| compound | symmetry | case | functional | longest Si bond length in the first coordination shell [Å] | mean transverse strain ε$_{trans}$ [%] |
|---|---|---|---|---|---|
| Ag2ZnSiS4 | Pc | +3% uniaxial strain along [010] | hybrid DFT (HSE06) | 2.143 | -0.975 |